Computed values

| crystal | space group | system | method | median free path (heat carriers) [nm] | median speed (heat carriers) [km/s] | median lifetime (heat carriers) [ps] |
|---|---|---|---|---|---|---|
| Mg₃O₁₄P₄Sr | #14 | 300 K | r²SCAN | 34 | 3.7 | 8.0 |
| CaLaCrTiO6 | Pc | at 300 K | r²SCAN+U | 71 | 3.8 | 13 |
| CaLaO₆SbSr | #7 | 600 K | r²SCAN | 23 | 3.2 | 5.2 |
| β-La₂O₆W | - | 300 K | r²SCAN | 2.2 | 1.3 | 1.7 |